## Ac1 Sb1 Te1 (No. 64)
rev-vdW-DF2 results
magnetic moment: 0.00 Bohr magnetons per atom

## Fe2 Ir5 Zr1 (No. 139)
DFT-PBE results
magnetic moment: 0.00 Bohr magnetons per atom

## Al1 Ca1 Ga1 O4 (No. 1)
hybrid DFT (HSE06) results
magnetic moment: 0.00 Bohr magnetons per atom

## Cl6 Co1 K2 Ni1 (No. 123)
r²SCAN+U+rVV10 results
magnetic moment: 0.00 Bohr magnetons per atom

## Cl2 K1 O4 Sb3 (No. 38)
r²SCAN+rVV10 results
magnetic moment: 0.00 Bohr magnetons per atom

## K2 Mg1 S4 Si1 (No. 5)
HSEsol results
magnetic moment: 0.00 Bohr magnetons per atom

## Ca2 Ir1 N2 Ni1 (No. 139)
r²SCAN+rVV10 results
magnetic moment: 0.00 Bohr magnetons per atom

## H8 Nb1 Sc3 (No. 139)
DFT (r2SCAN) results
magnetic moment: 0.00 Bohr magnetons per atom

## Rb1 Se2 Sm1 (No. 166)
DFT-PBE results
remark: 4f moments left out
magnetic moment: 0.00 Bohr magnetons per atom

## CuAlB4 (P6/mmm)
DFT (r2SCAN) results
magnetic moment: 0.00 Bohr magnetons per atom

## I4 La1 Sr1 (No. 15)
r²SCAN+rVV10 results
magnetic moment: 0.00 Bohr magnetons per atom

## Rb3Fe2Cl9 (P63mc)
r²SCAN+U+rVV10 results
magnetic moment: 0.00 Bohr magnetons per atom

## Ba3 Nb4 O12 (No. 123)
DFT (r2SCAN) results
magnetic moment: 0.00 Bohr magnetons per atom

## SrNi (P63/mmc)
DFT (r2SCAN) results
magnetic moment: 0.09 Bohr magnetons per atom

## Ga2 In2 Ra1 (No. 139)
DFT-PBEsol results
magnetic moment: 0.00 Bohr magnetons per atom

## NaZnAs (P4/nmm)
DFT-PBE results
magnetic moment: 0.00 Bohr magnetons per atom

## H3 Ir1 Lu2 (No. 71)
r²SCAN+rVV10 results
magnetic moment: 0.00 Bohr magnetons per atom

## H1 K1 Na2 S2 (No. 186)
DFT (r2SCAN) results
magnetic moment: 0.00 Bohr magnetons per atom

## Al2 Be1 Si2 (No. 122)
DFT-PBE results
magnetic moment: 0.00 Bohr magnetons per atom

## primitive tetragonal DyRh4B4
DFT (r2SCAN) results
remark: 4f moments left out
magnetic moment: 0.00 Bohr magnetons per atom

## Hf1 Mg1 Rh2 (No. 225)
DFT-PBE results
magnetic moment: 0.00 Bohr magnetons per atom

## Be4 C4 La1 Y1 (No. 123)
DFT (r2SCAN) results
magnetic moment: 0.00 Bohr magnetons per atom

## I3 Li1 Mg1 (No. 146)
r²SCAN+rVV10 results
magnetic moment: 0.00 Bohr magnetons per atom

## Rh1 Sm1 Sn1 (No. 189)
DFT (r2SCAN) results
remark: 4f moments left out
magnetic moment: 0.00 Bohr magnetons per atom